Simulation summary

With r²SCAN+rVV10, we obtain for Pm-3m TbZn(111) on R-3m Sb2Te3(0001) (remark: this method failed a lab check: work of separation) a work of separation of 2.63 J/m².
Calculations on BaMn3(CO3)4 (R32) with r²SCAN+U yield a mean Bader charge (Ba) of 1.67 e, a mean Bader charge (Mn) of 1.63 e, a mean Bader charge (C) of 2.36 e and a mean Bader charge (O) of -1.33 e.
With DFT (r2SCAN), we obtain for Rb2AlF5 (P4/mmm) a bulk modulus of 30 GPa.
With r²SCAN+rVV10, we obtain for RbPrTe4 (P4/nbm) a mean phonon frequency (Rb) of 71 cm-1, a mean phonon frequency (Pr) of 106 cm-1 and a mean phonon frequency (Te) of 94 cm-1.